SrZr2N3 (space group Immm, No. 71) was studied in DFT (r2SCAN), where its absorptive part of the interband relative permittivity at 3 eV equals 4.0 and its absorptive part of the interband relative permittivity at 5 eV equals 6.4.
Within r²SCAN+rVV10 with HSE06 band edges, t-ZrO2(101) deposited on rhombohedral InSe(0001) is found to have a VBM of the film relative to the substrate of -2.20 eV and a CBM of the film relative to the substrate of 2.36 eV.
Within HSE06 + spin-orbit coupling, Hf2TiNi4Sb4 (space group I-42m, No. 121) is found to have an intrinsic S_aa(600 K) of 264 μV/K, an intrinsic S_aa(900 K) of 125 μV/K, an intrinsic S_cc(600 K) of -703 μV/K and an intrinsic S_cc(900 K) of -404 μV/K.
P-type carriers in In3AlAs4 (space group P-43m, No. 215) was studied in HSE06 + spin-orbit coupling, where its 900 K Seebeck coefficient when doped to 1e+18 carriers per cubic centimeter equals 634 μV/K, its 900 K Seebeck coefficient when doped to 1e+19 carriers per cubic centimeter equals 456 μV/K, its 900 K Seebeck coefficient when doped to 1e+20 carriers per cubic centimeter equals 266 μV/K and its 900 K Seebeck coefficient when doped to 1e+21 carriers per cubic centimeter equals 118 μV/K.
Ba2MnHfTe5 (space group Cmc21, No. 36) was studied in r²SCAN+rVV10 shifted to the HSE06 gap, where its theoretical absorption edge offset above E_g equals 0.36 eV, its absorption threshold for vertical transitions at α = 10 μm⁻¹ equals 2.10 eV, its α_dir(589 nm) equals 10 per μm and its limiting efficiency of a 0.5-micrometre-thick solar cell based on the direct absorption spectrum equals 19.6 %.
Within r²SCAN+SOC, AuInSb (space group I4mm) is found to have an electronic density of states near the Fermi level (within about 0.2 eV) of 0.447 states/eV per atom and a Fermi velocity averaged over the Fermi surface of 8.179 10⁵ m/s.
beta′-MoO3 (space group P21/c) (at 600 K) was studied in DFT (r2SCAN), where its size of cubic forces relative to harmonic forces in per cent for classical thermal motion equals 19, its Γ_4ph as a percentage of Γ_total for heat-carrying phonons equals 19 and its percentage of κ_lat carried by phonon coherences equals 36.
CoSbF5 (space group C2/c, No. 15) was studied in r²SCAN+U, where its energy separation to the next valence band of the same spin equals 0.09 eV.